Computed values

When a Sb self-interstitial in AlInSb2 (space group #122) is calculated with r2SCAN+rVV10 with HSE06 band edges (remark: further charges may be stable), the transition level ε(3+/1+) measured from the VBM is 0.17 eV, the transition level ε(3+/1+) measured down from the CBM is 1.16 eV, the transition level ε(1+/0) measured from the VBM is 0.37 eV, the transition level ε(1+/0) measured down from the CBM is 0.96 eV, the transition level ε(0/1-) measured from the VBM is 0.83 eV and the transition level ε(0/1-) measured down from the CBM is 0.50 eV.
When Nd on Cu's site in CuGa2AsS2 (space group I-4m2) is calculated with r2SCAN with HSE06 band edges (remark: further charges may be stable; 4f levels left out), the transition level ε(2+/0) measured from the VBM is 1.03 eV and the transition level ε(2+/0) measured down from the CBM is 0.13 eV.
When a Si vacancy defect in high-pressure clinoenstatite (MgSiO3) (space group #15) is calculated with hybrid DFT (HSE06), the transition level ε(2+/1+) measured from the VBM is 1.06 eV, the transition level ε(2+/1+) measured down from the CBM is 5.58 eV, the transition level ε(1+/0) measured from the VBM is 1.21 eV, the transition level ε(1+/0) measured down from the CBM is 5.42 eV, the transition level ε(0/1-) measured from the VBM is 2.68 eV and the transition level ε(0/1-) measured down from the CBM is 3.95 eV.
We ran hybrid DFT (HSE06) on a S vacancy defect in stibnite Sb2S3 (space group #62) (site 4c at 0.2 0.25 0.31) (remark: further charges may be stable) and found that its transition level ε(2+/0) measured from the VBM is 1.26 eV and its transition level ε(2+/0) measured down from the CBM is 0.58 eV.